## TlAgTe3 in C2/c, monoclinic
HSE results
theoretical band gap: 0.96 eV

## Cs2ZrBr4Cl2 in C2/m, monoclinic
HSE results
theoretical band gap: 3.97 eV

## Gd4Sc4W3MoO24 in P1, triclinic
HSE results
theoretical band gap: 4.25 eV

## ScRhSnAl4 in P4/mmm, tetragonal, (100) biaxial strain, ε = -1%
r²SCAN+SOC results
theoretical band gap: 0.00 eV

## NaSn(BF4)F2 in P1, triclinic
HSE results
theoretical band gap: 5.64 eV

## ScMn6In6 in Immm
r²SCAN results
theoretical band gap: 0.00 eV

## Cu2MgSe2 in R-3m
r²SCAN results
theoretical band gap: 0.76 eV

## GeMo2O8 in P2/c, monoclinic
r²SCAN results
theoretical band gap: 2.82 eV

## BaCd2SbP in P3m1, trigonal
HSE results
theoretical band gap: 0.30 eV

## LaCuCl4 in I41/amd, tetragonal
HSE results
theoretical band gap: 4.22 eV

## Ta2MoIr in P4/mmm, tetragonal
r²SCAN+rVV10 results
theoretical band gap: 0.00 eV

## C24H26Cr in P-1, triclinic
HSE results
theoretical band gap: 2.04 eV

## La4FeOS6 in P63mc, hexagonal
HSE results
theoretical band gap: 2.63 eV

## K4Pa3USe8 in R-3m, rhombohedral
r²SCAN+rVV10 results
theoretical band gap: 0.00 eV

## BiAsTe in Pnma, orthorhombic
r²SCAN results
theoretical band gap: 0.32 eV

## TlBSe3 in Cc
HSE results
theoretical band gap: 1.66 eV